When ScY2AlN4 (R-3m) is calculated with OFR2, the unit cell volume (hexagonal axes) is 290.1 Å³ and the number of formula units Z is 3.
We ran rVV10 on Zr3S4Se2 (P31m) and found that its unit-cell volume (9 atoms) is 217.2 Å³.
When ScHfAu4 (P4/mmm) is calculated with SOGGA, the volume of the unit cell is 105.8 Å³ and the number of atoms in the cell is 6.
When CaIn (I4/mmm) is calculated with DFT-PBEsol, the unit cell volume is 436.9 Å³ and the number of atoms in the cell is 16.
We ran DFT (LDA) on defect stannite HgIn2Te4 and found that its unit-cell volume (Z = 2) is 461.9 Å³.
When MoS (P63/mmc) is calculated with MACE-MPA-0 (machine-learned potential), the cell volume (4 atoms) is 58.20 Å³.
We ran DFT-PBEsol on Rb2SrSnIBr5 (Pmmm) and found that its cell volume V is 412.7 Å³, its number of atoms in the cell is 10 and its volume per atom is 41.27 Å³.
When RhPdZnAl (P4mm) is calculated with DFT-PBEsol, the cell volume V is 53.80 Å³ and the number of atoms in the cell is 4.
We ran DFT-HSE06 on InSb (R-3m) and found that its unit-cell volume (hexagonal axes) is 167.2 Å³, its number of atoms in the cell is 6 and its volume per atom is 27.86 Å³.
When wurtzite BN is calculated with PET-OMAD-S+D3(BJ) (machine-learned potential), the volume of the conventional unit cell is 23.24 Å³ and the number of formula units Z is 2.
We ran DFT-r2SCAN on Mn4Co4Ni4GeSi3 (P4mm) and found that its cell volume V (16 atoms) is 181.8 Å³.
We ran DFT (LDA) on Al2SeS (P-6m2) and found that its volume of the unit cell is 179.1 Å³ and its number of formula units Z is 2.